[HSE06] Co2NiSi3P6 (C2): cell volume = 390.0 Å³, number of atoms in the cell = 24, volume per atom = 16.25 Å³
[SevenNet-l3i5 (machine-learned potential)] In2GaN3 (P3m1): unit cell volume (Z = 2) = 175.6 Å³